Calculated properties

chalcopyrite cadmium germanium arsenide in I-42d by vdW-DF3-opt1 → unit cell volume (Z = 4) 403.9 Å³
diamond cubic silicon in Fd-3m by HSE06+D3 → conventional cell volume 156.6 Å³, number of atoms in the cell 8
Ni3Ga4 in C2/m by PET-OMat-S (machine-learned potential) → unit-cell volume 204.6 Å³, number of formula units Z 2, volume per atom 14.61 Å³
AlGaCu<sub>2</sub>Te<sub>4</sub> in I-4 by r²SCAN → cell volume V (16 atoms) 437.9 Å³
Mn2Ga2AlIn in Amm2 by PET-OMat-S (machine-learned potential) → cell volume V 207.6 Å³, number of formula units Z 2
niobium arsenide (NbAs) in Pmmn by PBEsol → volume of the conventional unit cell (Z = 10) 340.4 Å³
SnCoMn<sub>2</sub> in F-43m by MACE-MPA-0 (machine-learned potential) → unit cell volume (Z = 4) 220.9 Å³
AgRbO<sub>2</sub> in Pmmm by HSE06 → unit cell volume (4 atoms) 70.75 Å³
tetragonal BiOI in P4/nmm by PBE+D3(BJ) → cell volume V 146.0 Å³, number of formula units Z 2
ScLuRb<sub>2</sub>S<sub>4</sub> in P-3m1 by r2SCAN+rVV10 → conventional cell volume 198.4 Å³, number of atoms in the cell 8
PbZn<sub>2</sub>Pt<sub>6</sub>Sb<sub>3</sub> in Pm by r²SCAN → volume of the conventional unit cell (Z = 1) 234.4 Å³
Pd<sub>4</sub>Ni<sub>5</sub> in C2/m by r²SCAN → volume of the conventional unit cell 230.8 Å³, number of atoms in the cell 18
Sn<sub>2</sub>ZnNi in P-3m1 by PBEsol → unit-cell volume (4 atoms) 74.75 Å³
Zr<sub>3</sub>P<sub>2</sub>Te in P6<sub>3</sub>/mmc by PBEsol → cell volume 236.8 Å³, number of formula units Z 2
Sn<sub>2</sub>NiY<sub>3</sub> in Pnma by r²SCAN → unit cell volume 611.5 Å³, number of atoms in the cell 24, volume per atom 25.48 Å³
Al<sub>2</sub>InNP<sub>2</sub> in P3m1 by PBE → volume of the conventional unit cell 114.0 Å³, number of formula units Z 1